At the r²SCAN+rVV10 level, RbNiO$_{2}$ (I$\bar{4}$2d, tetragonal) shows a volumetric mass density of 4.68 g/cc, a formation energy ΔE$_{cp}$ relative to the most competing phases of 80 meV per atom and a cohesive energy of 4.15 eV/atom.
According to PBEsol, chalcopyrite CuBS$_{2}$ (-1.2% equibiaxial strain in (001)) has a static dielectric constant κ of 9.7.
According to r²SCAN+U, La$_{2}$MnFeO$_{6}$ (R$\bar{3}$, rhombohedral) has a calculated minimum direct band gap of 1.65 eV.
At the r²SCAN level, Sr$_{3}$Sc$_{2}$O$_{5}$Cl$_{2}$ (I4/mmm, tetragonal) shows an average volume per atom of 16.6 Å³/atom.